Calculated properties

Task: estimate the r²SCAN result for the (010) surface of TiSnO4 (Cm) (ending in O over TiSnO2).
Answer: occupied surface-state level above the bulk VBM 0.20 eV, E_CBM − E_SS (lowest unoccupied surface state) 0.20 eV and direction-averaged surface stress (tensile positive) 1.3 N/m

Task: estimate the r²SCAN+U result for the (102̄) face of monoclinic BaFe₂O₁₂Se₄ (P2/c, monoclinic) (terminated by half a layer of Fe, with Se beneath).
Answer: occupied surface-state level above the bulk VBM 0.21 eV, E_CBM − E_SS (lowest unoccupied surface state) 0.20 eV and direction-averaged surface stress (tensile positive) -0.4 N/m

Task: estimate the r²SCAN result for the (100) face of orthorhombic LiNdTi₂O₆ (lithium neodymium titanium oxide) (Pmc2₁, orthorhombic) (terminated by half a layer of LiO, with O beneath) (remark: 4f levels left out).
Answer: occupied surface-state level above the bulk VBM 0.26 eV and direction-averaged surface stress (tensile positive) 1.3 N/m

Task: estimate the r²SCAN result for the (010) face of monoclinic BaO₄ (P2₁/c, monoclinic) (O-terminated, with O and Ba beneath).
Answer: occupied surface-state level above the bulk VBM 0.16 eV and direction-averaged surface stress (tensile positive) 0.4 N/m

Q: What does r²SCAN give for the (11-20) surface of MgAl2O4 (P3m1) (ending in half a plane of AlO2 over MgAlO2)?
A: The occupied surface-state level above the bulk VBM is 0.84 eV, the E_CBM − E_SS (lowest unoccupied surface state) is 1.17 eV and the direction-averaged surface stress (tensile positive) is -0.2 N/m.

Task: estimate the r²SCAN result for the (101̄) face of monoclinic Ca₂MgMoO₆ (calcium magnesium molybdenum oxide) (P2₁/c, monoclinic) (O-terminated, with O and O beneath).
Answer: occupied surface-state level above the bulk VBM 1.34 eV and direction-averaged surface stress (tensile positive) 2.0 N/m

Task: estimate the r²SCAN result for the (101̄1) face of rhombohedral KScO₂ (potassium scandium oxide) (R3̄m, rhombohedral) (terminated by half a layer of K, with O beneath).
Answer: occupied surface-state level above the bulk VBM 0.16 eV and direction-averaged surface stress (tensile positive) 0.5 N/m

Task: estimate the r²SCAN result for the (110) face of monoclinic CaHfO₅Si (C2/c, monoclinic) (O-terminated, with CaSiO, O and O beneath).
Answer: occupied surface-state level above the bulk VBM 1.15 eV and direction-averaged surface stress (tensile positive) -1.9 N/m

Task: estimate the r²SCAN result for the (101) face of orthorhombic B₂BaH₁₁N (Pnma, orthorhombic) (terminated by 2 H, with half a layer of H and H beneath).
Answer: occupied surface-state level above the bulk VBM 0.48 eV, E_CBM − E_SS (lowest unoccupied surface state) 0.47 eV and direction-averaged surface stress (tensile positive) 0.0 N/m

Task: estimate the r²SCAN result for the (101) face of tetragonal CuFeO₃SSr₂ (P4/nmm, tetragonal) (O-terminated, with Fe beneath).
Answer: occupied surface-state level above the bulk VBM 0.38 eV, E_CBM − E_SS (lowest unoccupied surface state) 0.24 eV and direction-averaged surface stress (tensile positive) 1.3 N/m

Task: estimate the r²SCAN result for the (010) surface of Bi4MgO8 (P-1) (ending in half a plane of Bi over O).
Answer: occupied surface-state level above the bulk VBM 0.11 eV, E_CBM − E_SS (lowest unoccupied surface state) 0.30 eV and direction-averaged surface stress (tensile positive) 1.0 N/m

Q: What does r²SCAN give for the (120) face of triclinic KLi₃PbO₄ (potassium lithium lead oxide) (P1̄, triclinic) (Li-terminated, with Li, Li and 3 O beneath)?
A: The occupied surface-state level above the bulk VBM is 0.90 eV, the E_CBM − E_SS (lowest unoccupied surface state) is 0.14 eV and the direction-averaged surface stress (tensile positive) is 0.8 N/m.